First-principles data

| compound | space group | system | theory | remark | result |
|---|---|---|---|---|---|
| Ti2MnTe6 | C2/m | sheet, 1 layer | PBEsol+DMFT | - | largest screened d-shell local moment in the paramagnetic phase 3.192 Bohr magnetons; largest instantaneous d-electron local moment 3.405 Bohr magnetons |
| Cu2PtF6 | C2/c | - | r²SCAN+U+rVV10 | - | shortest Cu–F distance 1.87 Å; shortest Pt–F distance 1.96 Å |
| AlInAs$_2$(100) [zincblende (110)] covered by ThS$_2$(100) | - | - | r²SCAN+rVV10 | - | ideal work of separation 0.50 J/m2; d$_{min}$ (film–substrate) 2.24 Å |
| orthorhombic YSc$_2$Ni$_4$Si$_4$ | Immm, no. 71 | - | r2SCAN | - | σ$_{abs}$/V for a small spherical nanoparticle in water at λ = 400–700 nm 13 μm²/μm³; σ$_{abs}$/V for a small spherical nanoparticle in water at λ = 700–1350 nm 4.3 μm²/μm³ |
| AlB2N3 | P3m1 | - | evGW0@r²SCAN | - | calculated band-gap energy 4.82 eV |
| tetragonal Ni$_2$MnGa | I4/mmm, no. 139 | - | r2SCAN | - | reflectance dip wavelength 610 nm; reflectance at the dip 45 % |
| trigonal KSrLaBr$_6$ | P$\bar{3}$1c, no. 163 | - | r²SCAN+rVV10 | - | energy above the convex hull 74 meV atom⁻¹; energy of cohesion 3.99 eV atom⁻¹; theoretical density 3.56 g cm⁻³ |
| CaO(100) covered by AlF$_3$(01$\bar{1}$2) | - | - | r²SCAN+rVV10 with HSE06 band edges | - | valence band step from CaO to AlF$_3$ -8.37 eV; conduction band step from CaO to AlF$_3$ -2.94 eV |
| Li7CrN4 | P42/nmc | - | r2SCAN | - | N quadrupolar coupling constant C$_Q$ (absolute value) 0.487 MHz; position of the highest-frequency peak in the nitrogen NQR spectrum 0.376 MHz |
| Ca2MgPAs | Cmc21 | - | WC | - | m$_h$* (harmonic average over directions) 2.732 m_e |
| RhPdPt2 | P4/mmm | - | r2SCAN | - | worst-axis ρ$_{0λ}$ 7.30 ×10⁻¹⁶ Ω m²; spin polarization P of the electric current 0.0 % |
| tetragonal RhZn$_2$Ga | P4/mmm, no. 123 | - | r2SCAN | - | room-temperature resistivity 22.0 uOhm cm |
| cubic YAuAgAl | F$\bar{4}$3m, no. 216 | - | HSE06 | - | lowest q = 0 optical phonon frequency ν$_{opt}$ (minus sign if imaginary) 75.91 1/cm |
| LaYP2 | P4/mmm | - | PET-OMAD-S (machine-learned potential) | - | transverse elastic wave velocity in the polycrystal 2.732 km/s; Debye temperature from elastic constants 312.0 K |
| trigonal ordered Sn$_{0.125}$Ge$_{0.75}$Si$_{0.125}$ | P3m1, no. 156 | - | optB88-vdW | - | lowest q = 0 optical phonon frequency ν$_{opt}$ (minus sign if imaginary) 42.13 1/cm |
| tetragonal VMnAl | P4/nmm, no. 129 | - | r2SCAN | - | magnetization M 0.00 Bohr magnetons per atom |
| NaCl-type strontium sulphide | - | V$_\text{S}$ center | r²SCAN+rVV10 with HSE06 band edges | further charges may be stable | E$_{ZPL}$ (electron capture, initial charge +2) 1.95 eV; Franck-Condon shift d$_{FC}$ for capture of an electron by a center of charge +2 0.48 eV; mean phonon energy ħω for electron capture at q = +2 25 meV; lower limit on the Huang–Rhys factor for electron capture by a center of charge +2 19.4; configuration-coordinate crossing-point barrier for electron capture by the +2 charge state 1.13 eV; emission peak energy for radiative electron capture in charge state +2 1.47 eV |
| tetragonal ordered Fe$_3$Ge$_{0.5}$Si$_{0.5}$ | P4/mmm, no. 123 | - | r2SCAN | - | unscreened Drude ħω_p 5.28 eV; LSPR quality factor −ε′/ε″ (λ = 633 nm) 0.25; fraction of incident sunlight absorbed by an opaque specimen 38 %; light transmittance τ$_v$ of a 10 nm layer 22 %; average interband contribution to Im(ε) in the 800–2500 nm range 30 |
| orthorhombic CaCuScTeS$_2$ | Cmcm, no. 63 | - | r²SCAN shifted to the HSE06 gap | - | calculated onset–gap separation (E$_{onset}$ − E$_{gap}$) 1.16 eV; direct optical absorption onset E$_{onset}$ at 10 μm⁻¹ 2.47 eV; 589 nm absorption coefficient due to k-conserving transitions 3.5 per μm; photovoltaic efficiency limit of a 0.5 μm film from direct optical transitions 16.3 % |
| FePd2Cu2 | C2/m | - | r2SCAN | - | Fe 3d PDOS at E$_F$ (states/eV/Fe atom) 0.68; Pd 4d PDOS at E$_F$ (states/eV/Pd atom) 0.25; Cu 3d PDOS at E$_F$ (states/eV/Cu atom) 0.11 |
| monoclinic Pa$_5$NpN$_6$ | C2/m, no. 12 | - | HSE06 | - | calculated band-gap energy 0.00 eV |
| monoclinic La$_3$Ag$_4$Si$_2$ | C2/m, no. 12 | - | r2SCAN | - | worst-axis ρ$_{0λ}$ 54.8 ×10⁻¹⁶ Ω m² |
| amorphous 84.7HfO$_2$-5.8Y$_2$O$_3$-9.5MgO (mol%) | - | - | r²SCAN+rVV10 | a learned potential made the glass | harmonic vibrational heat capacity per unit mass at 100 K 0.124 J g⁻¹ K⁻¹; harmonic vibrational heat capacity per unit mass at 150 K 0.185 J g⁻¹ K⁻¹; harmonic vibrational heat capacity per unit mass at 200 K 0.233 J g⁻¹ K⁻¹; harmonic vibrational heat capacity per unit mass at 250 K 0.268 J g⁻¹ K⁻¹; harmonic vibrational heat capacity per unit mass at 300 K 0.294 J g⁻¹ K⁻¹; harmonic vibrational heat capacity per unit mass at 400 K 0.327 J g⁻¹ K⁻¹ |
| Li2MnBr6 | P-31m | - | r²SCAN+U+rVV10 | - | electron eff. mass (ab plane) 3.7 m_e; m$_e$* along c 1.7 m_e |